First-principles data

Q: What does HSE06 hybrid DFT give for SnCa2GeSe4 in No. 10?
A: The lowest optical phonon at the zone centre (negative if imaginary) is -52.62 cm⁻¹.

Q: What does PET-OMAD-S (machine-learned potential) give for Mo3Zr3C4 in No. 5?
A: The formation energy is -0.45 eV per atom.

Q: What does r2SCAN+rVV10 give for RbCsGeBr4 in No. 107?
A: The formation energy is -1.43 eV per atom.

Task: estimate the r2SCAN meta-GGA result for Ga3Au4PdLa2 in No. 115.
Answer: electrons per atom (filled shells, La 5d) 2.0, band centre from the Fermi level (filled shells, La 5d) -2.62 eV, electrons per atom (filled shells, La 4f) 0.2, band centre from the Fermi level (filled shells, La 4f) -1.90 eV, electrons per atom (filled shells, Pd 4d) 9.4 and band centre from the Fermi level (filled shells, Pd 4d) -2.60 eV

Task: estimate the r2SCAN meta-GGA result for the wurtzite-stannite CdCu2SiS4 (120) surface (CuS termination above CdS and S, from the bulk band edges).
Answer: surface ionization energy 5.01 eV

Task: estimate the r2SCAN+U result for TiCo3O8 in No. 186.
Answer: energy above hull 176 meV/atom and density 4.91 g/cm³

Q: What does r2SCAN+rVV10 give for NpHgCl5 in No. 2?
A: The energy above hull is 72 meV/atom, the cohesive energy is 3.48 eV/atom, the density is 4.90 g/cm³ and the formation energy with spin-orbit coupling is -1.729 eV/atom.

Q: What does r2SCAN meta-GGA give for Zn2Zr2Mg in No. 65?
A: The resistivity times mean free path along worst axis is 18.3 ×10⁻¹⁶ Ω m².

Task: estimate the r2SCAN+rVV10 result for Ca3MgTe4 in P4/mmm.
Answer: energy above hull 36 meV/atom, cohesive energy 3.98 eV/atom, density 4.44 g/cm³ and formation energy with spin-orbit coupling -1.658 eV/atom

Q: What does r2SCAN meta-GGA give for TiMg2GeO6 in No. 146?
A: The bulk modulus is 183 GPa.

Task: estimate the r2SCAN+rVV10 result for C16H12BrFO2S in No. 2.
Answer: energy above hull 252 meV/atom, cohesive energy 5.06 eV/atom and density 1.73 g/cm³

Q: What does r2SCAN meta-GGA give for Y8CSe3S3 in R-3m?
A: The electrons per atom (filled shells, Y 4d) is 2.1, the electrons per atom (filled shells, C 2p) is 3.3, the band centre from the Fermi level (filled shells, C 2p) is -2.59 eV, the electrons per atom (filled shells, Se 4p) is 4.6, the band centre from the Fermi level (filled shells, Se 4p) is -4.86 eV and the electrons per atom (filled shells, S 3p) is 4.6.